Calculated properties

At the r2SCAN+rVV10 with HSE06 band edges level, the I-42d SiO2(100)/Fd-3m MgSc2S4(100) heterointerface shows a valence band offset ΔE_v (positive if lower in MgSc2S4) of -3.03 eV and a conduction band offset ΔE_c (positive if lower in MgSc2S4) of 2.19 eV.
According to r2SCAN+rVV10 with HSE06 band edges, F-43m GaAs(110) on Fd-3m La2Hf2O7(110) has a valence band offset ΔE_v (positive if lower in La2Hf2O7) of 3.38 eV and a conduction band offset ΔE_c (positive if lower in La2Hf2O7) of -1.22 eV.
According to r2SCAN+rVV10 with HSE06 band edges, the R-3c GaF3(01-12)/P6_3mc AlN(11-20) heterointerface has a valence band offset ΔE_v (positive if lower in AlN) of -2.84 eV and a conduction band offset ΔE_c (positive if lower in AlN) of -0.73 eV.
According to r2SCAN+rVV10 with HSE06 band edges, the P6_3mc CdS(0001)A/R-3m Ca2PI(0001) heterointerface has a valence band offset ΔE_v (positive if lower in Ca2PI) of -1.88 eV and a conduction band offset ΔE_c (positive if lower in Ca2PI) of -2.01 eV.